Computed values

Within r2SCAN, InNi₂Ti₂Sb (space group I4̄2d) is found to have a largest shear thickness coupling k2 of 3.0 %, a largest clamped film e31f of 0.88 C/m² and a largest harvesting figure of 2.8 GPa.